Crystal; System; Functional; Effective volume of one added phosphorus atom [Å^3]; M_tot(host cell + one P atom) − M_tot(host cell) [μB]
orthorhombic palladium monogermanide; P in an interstitial position (P_{i}); r2SCAN; 28.0; 0.00